ZrVS$_{4}$ (space group No. 12) / r2SCAN+rVV10 / total spin moment: 1.00 μB/formula unit
TiCrIrZn (space group No. 216) / PBEsol+SOC (remark: another spin order may be lower) / total magnetic moment per formula unit: 2.92 μB
Li5MgSbTe2 (space group P3m1) / r2SCAN+rVV10 / net magnetic moment: 0.00 μB/formula unit
Fe$_{5}$Co$_{3}$NiPd (space group No. 8) / DFT (PBEsol) (remark: another spin order may be lower) / net magnetic moment: 19.64 μB per formula unit
Ba$_{2}$NiAs$_{2}$ (space group No. 139) / DFT (r2SCAN) (remark: another spin order may be lower) / net moment per formula unit: 1.93 μB
Ca2Ni7 (space group R-3m) / DFT (r2SCAN) (remark: the magnetic order is undecided) / net moment per formula unit: 2.98 μB
SrCoO$_{2}$ (space group No. 122) / r2SCAN+U+rVV10 / total magnetic moment per formula unit: 0.00 μB
Mn$_{4}$AuC$_{2}$As (space group No. 187) / PBEsol+SOC (remark: other calculations of this phase find no net moment) / magnetic moment: 8.54 μB per formula unit
Th₂BaO₂N₂ (space group R3̄m, #166) / r2SCAN+rVV10 / magnetic moment: 0.00 μB/formula unit
Y3TeSe3 (space group I4132) / DFT (r2SCAN) / net moment: 0.00 μB/formula unit
BaHgSe$_{2}$ (space group No. 26) / r2SCAN+rVV10 / net moment: 0.00 μB per formula unit
NbO$_{2}$ (space group No. 61) / DFT (r2SCAN) (remark: the magnetic order is undecided) / net magnetic moment per formula unit: 0.00 μB
V2CoNiSi2 (space group R3m) / DFT (PBE) (remark: another spin order may be lower) / net moment: 0.65 μB/formula unit
K$_{2}$TlUBr$_{6}$ (space group No. 12) / r2SCAN+U / magnetic moment per formula unit: 3.0 μB
Ni$_{3}$Pt$_{7}$B (space group No. 38) / DFT (r2SCAN) (remark: the magnetic order is undecided) / net moment per formula unit: 0.00 μB
TlPbI$_{3}$ (space group No. 63) / DFT (r2SCAN) / total spin moment: 0.00 μB per formula unit
Pb$_{2}$O$_{3}$ (space group No. 161) / hybrid DFT (HSE06) / total spin moment per formula unit: 0.00 μB
SiH$_{3}$Cl (space group No. 36) / optB86b-vdW / magnetic moment: 0.00 μB/formula unit
AlB2-type CrB$_{2}$ / DFT (r2SCAN) / magnetic moment: 0.00 μB per formula unit
FeCo$_{5}$Ge$_{3}$ (space group No. 193) / DFT (r2SCAN) / net moment: 7.03 μB/formula unit
YNiGe3 (space group Cmmm) / DFT (r2SCAN) / magnetic moment per formula unit: 0.00 μB
Ruddlesden-Popper Ba$_{2}$ZrO$_{4}$ / hybrid DFT (HSE06) / magnetic moment per formula unit: 0.00 μB
Mo$_{4}$Fe$_{2}$C (space group No. 227) / DFT (r2SCAN) / total spin moment: 4.22 μB/formula unit
Sn$_{2}$FeTaO$_{6}$ (space group No. 123) / hybrid DFT (HSE06) (remark: not the ground state) / net magnetic moment: 5.0 μB/formula unit